DFT results

tetragonal Ce2Ni3OsSi4 (space group P-4m2); r2SCAN meta-GGA; nearest-neighbour bond length d(Ni–Si): 2.33 angstrom; nearest-neighbour bond length d(Os–Si): 2.39 angstrom; nearest-neighbour bond length d(Ce–Ni): 3.08 angstrom
orthorhombic Ca2In3Sn (space group Pmm2); r2SCAN meta-GGA; smallest indium–indium separation d_min: 2.91 angstrom; nearest-neighbour bond length d(In–Sn): 2.95 angstrom; nearest-neighbour bond length d(Ca–In): 3.42 angstrom; nearest-neighbour bond length d(Ca–Sn): 3.42 angstrom
monoclinic K2AmCl8 (space group C2/m); r2SCAN+rVV10; smallest chlorine–chlorine separation d_min: 2.05 angstrom; nearest-neighbour bond length d(Am–Cl): 2.58 angstrom; nearest-neighbour bond length d(K–Cl): 3.06 angstrom
Sc5Ni2Al4 (space group Pbam); r2SCAN meta-GGA; nearest-neighbour bond length d(Sc–Ni): 2.56 angstrom; nearest-neighbour bond length d(Ni–Al): 2.65 angstrom; nearest-neighbour bond length d(Sc–Al): 2.90 angstrom
rhombohedral K3Ce3InS8 (space group R-3m); r2SCAN+rVV10; nearest-neighbour bond length d(In–S): 2.69 angstrom; nearest-neighbour bond length d(Ce–S): 2.81 angstrom; nearest-neighbour bond length d(K–S): 3.19 angstrom
monoclinic sodium trithiocarbonate (Na2CS3) (space group C2/c); r2SCAN meta-GGA; nearest-neighbour bond length d(C–S): 1.72 angstrom; nearest-neighbour bond length d(Na–S): 2.85 angstrom
orthorhombic ScPdSi (space group Pnma); r2SCAN meta-GGA; nearest-neighbour bond length d(Pd–Si): 2.45 angstrom; nearest-neighbour bond length d(Sc–Si): 2.86 angstrom
cubic barium iron niobate (Ba2FeNbO6) (space group Fm-3m); r2SCAN+U; nearest-neighbour bond length d(Nb–O): 2.00 angstrom; nearest-neighbour bond length d(Fe–O): 2.06 angstrom; nearest-neighbour bond length d(Ba–O): 2.87 angstrom